| Compound | Space group | Case | Method | Linear specific heat coefficient γ [mJ/(mol K²)] |
|---|---|---|---|---|
| Cs$_{2}$NiCl$_{5}$ | P4/mmm, tetragonal | - | PBEsol+DMFT | 13.424 |
| BaNiSi$_{2}$ | P2$_{1}$/m, monoclinic | - | PBEsol+DMFT | 6.740 |
| V7Rh | I4/mmm | (100) surface, 6.3 Å film | PBEsol+DMFT | 34.448 |
| SnVS$_{3}$Se | P3m1, trigonal | - | PBEsol+DMFT | 16.656 |
| Mo$_{2}$WAl | P4/mmm, tetragonal | - | PBEsol+DMFT | 9.724 |
| Ir$_{2}$Ni | P-3m1, trigonal | - | PBEsol+DMFT | 10.452 |
| Ti3V2N4 | C2/m | (001) surface, 12.4 Å film | PBEsol+DMFT | 27.522 |
| CaNbO3 | Pm-3m | on the lattice of CaVO3 | PBEsol+DMFT | 2.885 |
| Co3Al | Fm-3m | - | PBEsol+DMFT | 95.68 |
| RuIr | Pmma | (001) surface, 9.4 Å film | PBEsol+DMFT | 8.142 |
| Pt$_{3}$Ni | P4/mmm, tetragonal | - | PBEsol+DMFT | 21.340 |
| Zr$_{4}$FeCu$_{3}$ | P4/mmm, tetragonal | - | PBEsol+DMFT | 33.304 |